DFT results

| Formula | Space group | Functional | 450 nm reflectance [%] | 550 nm reflectance [%] | 633 nm reflectance [%] | 650 nm reflectance [%] |
|---|---|---|---|---|---|---|
| LaSnOSe$_2$ | P4/nmm | r²SCAN+rVV10 | 31 | 25 | 21 | 21 |
| MgAg3Au2 | Cmmm | r²SCAN | 71 | 80 | 88 | 88 |
| Sc-Rh-Zn compound ScRh$_2$Zn | P4/mmm | r²SCAN | 42 | 50 | 53 | 54 |
| Hf-Cu compound Hf$_5$Cu$_3$ | P4/mmm | r²SCAN | 53 | 52 | 47 | 49 |
| BaPd2Al2 | I4/mmm | r²SCAN | 60 | 73 | 75 | 75 |
| Sr$_3$Ni$_6$As$_2$P$_4$ | Immm | r²SCAN | 30 | 41 | 51 | 53 |
| Mg$_6$Sb$_2$N | Fm-3m | r²SCAN | 50 | 45 | 50 | 50 |
| Zr-Ti-Bi compound ZrTiBi | Cmcm | r²SCAN | 47 | 50 | 51 | 52 |